Mg3ZnTe4 [P-43m], Al on Mg's site / DFT-HSE06 / trap level Et − Ev (1+/1-) 2.63 eV / trap depth Ec − Et (1+/1-) 0.19 eV
Be₂RbP₃O₁₀ [C2/c], F at the O position, Wyckoff site 8f, x = 0.17, y = 0.07, z = 0.86 / r2SCAN with HSE06 band edges / trap level Et − Ev (1+/1-) 4.56 eV / trap depth Ec − Et (1+/1-) 3.04 eV
inverse spinel SnZn₂O₄ [Imma], Cl at the O position, site multiplicity 8, Wyckoff letter h, frac. coords 0 0.02 0.23 / r2SCAN with HSE06 band edges / trap level Et − Ev (1+/0) 2.79 eV / trap depth Ec − Et (1+/0) 0.03 eV
tungstenite (WS₂) [P6₃/mmc], Re-vacancy pair (Re_W–V_S) / DFT-r2SCAN / trap level Et − Ev (1+/0) -0.01 eV / trap level Et − Ev (0/1-) 0.74 eV
monoclinic HfO₂ [P2₁/c], Mg-Ti pair (Mg_Hf–Ti_Hf) / DFT-HSE06 (remark: Mg_Hf–Ti_Hf(-4) may not be converged) / trap level Et − Ev (3-/4-) 5.64 eV / trap depth Ec − Et (3-/4-) 0.04 eV
Rb3Ac2BiS6 [C2/m], Ni on Bi's site / DFT-HSE06 / trap level Et − Ev (1-/2-) 2.26 eV / trap depth Ec − Et (1-/2-) 1.49 eV
MgNb2O6 [Pbcn], O vacancy, site 8d at 0.08 0.12 0.59 / DD-RSH-CAM (remark: further charges may be stable) / trap level Et − Ev (1-/2-) 5.49 eV / trap depth Ec − Et (1-/2-) 1.04 eV
chalcopyrite BeGeAs₂, As vacancy / r2SCAN with HSE06 band edges / trap level Et − Ev (1+/0) 0.12 eV / trap depth Ec − Et (1+/0) 1.18 eV / trap level Et − Ev (0/1-) 0.58 eV / trap depth Ec − Et (0/1-) 0.72 eV